First-principles data

Compound, Symmetry, Method, Result
double perovskite Sr2YSbO6, -, r2SCAN meta-GGA, number of 4d electrons per yttrium atom in filled states 1.3; occupied Y 4d band center relative to the valence band maximum -2.13 eV; number of 5s electrons per antimony atom in filled states 0.7; occupied Sb 5s band center relative to the valence band maximum -7.00 eV; number of 5p electrons per antimony atom in filled states 1.1; occupied Sb 5p band center relative to the valence band maximum -3.82 eV
La2MgIr2Al, Ibam, r2SCAN meta-GGA, number of 3p electrons per aluminum atom in filled states 2.1; occupied Al 3p band center relative to the Fermi level -3.74 eV
KThF5, C2/c, r2SCAN meta-GGA, number of 3p electrons per potassium atom in filled states 6.0; occupied K 3p band center relative to the valence band maximum -8.99 eV; number of 6d electrons per thorium atom in filled states 1.1; occupied Th 6d band center relative to the valence band maximum -2.29 eV; number of 5f electrons per thorium atom in filled states 0.6; occupied Th 5f band center relative to the valence band maximum -1.31 eV
Gd4Zn5Ge6, Cmc2_1, r2SCAN meta-GGA, number of 5d electrons per gadolinium atom in filled states 2.3; occupied Gd 5d band center relative to the Fermi level -3.03 eV; number of 4f electrons per gadolinium atom in filled states 7.1; occupied Gd 4f band center relative to the Fermi level -5.68 eV; number of 3d electrons per zinc atom in filled states 9.9; occupied Zn 3d band center relative to the Fermi level -7.92 eV